Formula, Space group, Functional, Remark, Result
Pb2Ge2STe3, R3m, PET-OMat-S (machine-learned potential), -, "cell volume (hexagonal axes, 24 atoms) 721.6 Å³; volume per atom 30.07 Å³"
2H-CuGaO2, P63/mmc, DFT (LDA), -, volume of the unit cell (Z = 2) 84.32 Å³; volume per atom 10.54 Å³
In2Sc5TiAg4, "I4/mmm, No. 139", SevenNet-0 (machine-learned potential), doubtful: it relaxed to a cell whose proportions differ from the given one's by over 8%, cell volume 498.9 Å³; number of atoms in the cell 24
TiZrO4, R-3m, DFT-PBEsol, -, "unit cell volume (hexagonal axes, 18 atoms) 179.8 Å³"